Calculated properties

When a neutral Se-site vacancy (6-fold site) in rhombohedral Sn3Se4 (space group R-3m) (supercell of 28 atoms) is calculated with r2SCAN+rVV10, the average DOS within approximately ±0.4 eV of the Fermi level is 0.404 states/eV per atom.